Ba$_2$MgBiSb [Cmc2$_1$], (010)-oriented surface, Ba termination above Bi; r²SCAN+rVV10; isotropic part of the surface stress tensor (positive for tension) 0.0 N/m
tetragonal NdFe₂Si₂ [#139], (001) surface, half a plane of Nd termination above Si; r²SCAN; isotropic part of the surface stress tensor (positive for tension) 1.9 N/m
Ti4Cu2O [Fd-3m], (100) surface, ending in half a plane of Ti2O2 over 2 Cu; r²SCAN; isotropic part of the surface stress tensor (positive for tension) 2.1 N/m
Cu$_2$SO$_4$ [Fddd], (001)-oriented surface, CuO$_2$ termination above S; r²SCAN+rVV10; isotropic part of the surface stress tensor (positive for tension) 0.8 N/m
Y4GeN3 [P63/mmc], (10-10) surface, ending in Y2GeN2 over Y4N2; r²SCAN; isotropic part of the surface stress tensor (positive for tension) -1.5 N/m
ScPtGe [Pnma], (100)-oriented surface, a half layer of Sc termination above PtGe; r²SCAN; isotropic part of the surface stress tensor (positive for tension) 0.2 N/m
antiperovskite Fe$_3$SnC [Pm$\bar{3}$m], (111)-oriented surface, a half layer of C termination above Fe$_3$Sn; r²SCAN; isotropic part of the surface stress tensor (positive for tension) 1.7 N/m
PbBiVO$_5$ [C2/m], (11$\bar{1}$)-oriented surface, Pb termination above O; r²SCAN; isotropic part of the surface stress tensor (positive for tension) 0.8 N/m